Calculated properties

Task: estimate the r2SCAN result for Ta6CrRu [I4/mmm, no. 139].
Answer: cell volume (Z = 2) 265.6 Å³

Q: What does rev-vdW-DF2 give for B2NAs [P3m1, no. 156]?
A: The cell volume (Z = 1) is 39.59 Å³ and the volume per atom is 9.896 Å³.

Task: estimate the r²SCAN+rVV10 result for cubic antiperovskite Ba3BiN.
Answer: cell volume 167.5 Å³ and number of formula units Z 1

Q: What does r2SCAN give for Rb2CuCl3 [I4/mmm, no. 139]?
A: The cell volume (Z = 2) is 360.7 Å³ and the volume per atom is 30.06 Å³.